Simulation summary

| Compound | Space group | System | Theory | Remark | Result |
|---|---|---|---|---|---|
| Ba₂CrO₃F | P4/nmm, no. 129 | - | r2SCAN+U shifted to the HSE06 gap | - | long-wavelength refractive index 1.94; electronic dielectric constant 3.76; 589 nm refractive index 1.98; Δn(λ → ∞) 0.002; refractive-index anisotropy at 589 nm 0.003; ν_d 33 |
| Mg3Nb2 | R-3m | - | HSE06 | without LO-TO splitting | top zone-centre optical mode 260 cm⁻¹ |
| diyttrium trisulfide (Y₂S₃) | Fddd, no. 70 | lattice parameters set to Sc₂S₃ values | r2SCAN | - | static k value 14 |
| Ca₈NiZn₂ intermetallic | C2/m, no. 12 | - | r2SCAN | - | Ni atomic magnetic moment μ(Ni) 0.11 μB; Zn atomic magnetic moment μ(Zn) 0.04 μB |